Calculated properties

| compound | theory | shortest interatomic distance across the interface [angstrom] | interface dipole barrier [eV] |
|---|---|---|---|
| Pm-3m Pd3Sn(100) on Pnma YCuS2(100) | r2SCAN+rVV10 | 2.33 | 0.400 |
| cubic ScSe(100) on an orthorhombic Sb2Se3(100) substrate | r2SCAN+rVV10 | 2.64 | -1.12 |
| hexagonal AuSn(10-11) on a rhombohedral KPrTe2(10-14) substrate | r2SCAN+rVV10 | 2.73 | 0.91 |
| Im-3m Ta(100) on P21 HfZrO4(001) [ferroelectric hafnia (100)] | r2SCAN+rVV10 | 2.07 | 0.140 |